Simulation summary

Within r2SCAN, 4H-ZnSe (P63mc) is found to have a unit cell volume (8 atoms) of 181.9 Å³.